scheelite lutetium orthovanadate, (001) surface plane
functional: r²SCAN
surface ionization potential (IP): 7.74 eV

AlIn2PSb2 (I-4m2), (100) surface plane, 4.4 Å film
functional: DFT-LDA
surface ionization potential (IP): 5.04 eV

CsKMo3O10 (P-1), (010) surface plane, K-terminated, with O beneath, from the bulk band edges
functional: HSE
surface ionization potential (IP): 7.20 eV

C12H10O2PbS2 (P21/c), (102) surface plane, H-terminated, with 2 H beneath, from the bulk band edges
functional: r2SCAN+rVV10
surface ionization potential (IP): 5.03 eV

double perovskite Ca2FeO6Sb, (001) surface plane, Ca2O2-terminated, with 2 O beneath, from the bulk band edges
functional: HSE
surface ionization potential (IP): 5.02 eV

CaCoF4 (I41/a), (001) surface plane, 10.9 Å film
functional: HSE
surface ionization potential (IP): 7.50 eV

tetragonal thallium monoselenide (I4/mcm), (110) surface plane
functional: r²SCAN
surface ionization potential (IP): 4.61 eV

Ba4WN4Cl2 (P21/m), (100) surface, ending in Ba over N, from the bulk band edges
functional: r2SCAN+rVV10
surface ionization potential (IP): 3.11 eV

Cl4SSm2 (C2/c), (100) surface plane, Cl-terminated, with Sm beneath, from the bulk band edges
functional: r²SCAN
remark: 4f levels left out
surface ionization potential (IP): 7.83 eV

Ba2H6Ru (Fm-3m), (110) surface plane, terminated by 2 H, with Ba2RuH2 beneath, from the bulk band edges
functional: r²SCAN
surface ionization potential (IP): 3.80 eV

AlHO4Sr3 (I4/mcm), (100) surface plane, Sr-terminated, with 2 O beneath, from the bulk band edges
functional: HSE
surface ionization potential (IP): 4.72 eV

Bi12O20Ti (I23), (100) surface plane, terminated by 2 O, with 4 Bi beneath, from the bulk band edges
functional: r²SCAN
surface ionization potential (IP): 5.64 eV

MgO4SnZn (I-42d), (001) surface plane
functional: r²SCAN
surface ionization potential (IP): 6.13 eV

beta-RbMnCl3·2H2O, (001) surface plane, H-terminated, with Cl beneath, from the bulk band edges
functional: r2SCAN+U
surface ionization potential (IP): 5.62 eV

BeTe4Zn3 (P-43m), (210) surface plane, terminated by a half layer of Zn, with Te, Zn (out of ZnBe) and Te beneath, from the bulk band edges
functional: HSE
surface ionization potential (IP): 5.22 eV

Zn2HfO4 (C2/m), (100) surface
functional: r2SCAN+rVV10
surface ionization potential (IP): 6.27 eV

Mg2N3Ta (C2/c), (20-1) surface plane, Mg2N3Ta-terminated, with Mg2N3Ta beneath, from the bulk band edges
functional: HSE
surface ionization potential (IP): 5.18 eV

baddeleyite-type niobium oxynitride, (11-1) surface plane, O-terminated, with N beneath, from the bulk band edges
functional: r²SCAN
surface ionization potential (IP): 6.69 eV

Cd2SiO4 (Fddd), (001) surface, ending in 2 O over Cd2Si, from the bulk band edges
functional: HSE
surface ionization potential (IP): 7.79 eV

O10Se3Y2 (C2/c), (31-1) surface plane
functional: r²SCAN
surface ionization potential (IP): 6.88 eV

B-tantala, (001) surface plane, 13.4 Å film
functional: GGA-PBEsol
surface ionization potential (IP): 8.44 eV

AsGa2In2P3 (P3m1), (11-20) surface plane, 6.0 Å film
functional: r2SCAN+D3(BJ)
surface ionization potential (IP): 5.63 eV

CuGaSnS4 (I-4), (100) surface, ending in half a plane of S over half a plane of S and CuGaSn, from the bulk band edges
functional: r²SCAN
surface ionization potential (IP): 6.06 eV

AsGa3Se2Te (Cm), (010) surface plane
functional: r2SCAN+rVV10
surface ionization potential (IP): 5.42 eV

Sb6STe8, neutral Te vacancy (site 2 of 3) in a sheet, 30-atom cell
functional: GGA-PBEsol
remark: doubtful
ionization potential (IP): 4.79 eV

barium oxide (BaO) (P63/mmc), (10-10) surface plane, 7.8 Å film
functional: HSE
surface ionization potential (IP): 3.52 eV
measured: BaO (Fm-3m): surface ionisation energy 5 eV (photoemission threshold)

La2N2Se (C2/c), (31-1) surface, ending in N over La, from the bulk band edges
functional: HSE
surface ionization potential (IP): 3.14 eV

trirutile O6Ta2V, (100) surface plane, 7.1 Å film
functional: HSE
remark: not the ground state
surface ionization potential (IP): 5.26 eV

C4Cs4N4Re6S9 (P-1), (01-1) surface plane, N-terminated, with N and Cs beneath, from the bulk band edges
functional: HSE
surface ionization potential (IP): 4.67 eV

K3BS3 (P21/c), (001) surface, ending in K over KS, from the bulk band edges
functional: HSE
surface ionization potential (IP): 4.48 eV

Ca2Fe7O11 (C2/m), (001) surface plane, terminated by a half layer of O, with Fe and O beneath, from the bulk band edges
functional: HSE
surface ionization potential (IP): 4.60 eV

LiAgMoO4 (I-4), (100) surface, 10.1 Å film
functional: r²SCAN
surface ionization potential (IP): 7.13 eV